DFT results

| compound | space group | system | method | result |
|---|---|---|---|---|
| Zn2SnSiAs4 | I-42m | (110) surface, ending in half a plane of Zn over As | r2SCAN meta-GGA | outer atoms move out from slab middle (Zn) -0.82 Å |
| mullite-type Al₅O₆(BO₃) | - | (110) facet, outermost layer B, subsurface O | r2SCAN meta-GGA | outer atoms move out from slab middle (B) -0.29 Å |
| orthorhombic Cu1 Mg4 Y1 | Cmmm, orthorhombic | (010) facet, outermost layer 2 Mg, subsurface 3 Mg | r2SCAN meta-GGA | outer atoms move out from slab middle (Mg) -0.07 Å |
| orthorhombic Cr1 F5 Rb2 | Pnma, orthorhombic | (001) facet, outermost layer Rb, subsurface F | r2SCAN+U | outer atoms move out from slab middle (Rb) -0.13 Å |